HSE06, with r2SCAN's spin-orbit correction run on InTeCl in P21/c finished: calculated photodiode band gap = 2.39 eV